The (101) surface of ZrTa$_{2}$Al$_{4}$ in I4/mmm (d$_{slab}$ = 8.4 Å) was studied in PBEsol, where its work function Φ equals 4.49 eV.
Y$_{2}$Au$_{3}$Zn$_{9}$ in Cmcm was studied in r2SCAN, where its Drude plasma frequency equals 3.44 eV, its Fermi-surface rms average of v$_{F}$ equals 4.22 ×10⁵ m/s, its product of resistivity and mean free path equals 19.2 ×10⁻¹⁶ Ω m², its lowest free-carrier plasma energy equals 3.33 eV, its largest principal plasma frequency equals 3.53 eV and its resistivity × MFP along the best axis equals 18.3 ×10⁻¹⁶ Ω m².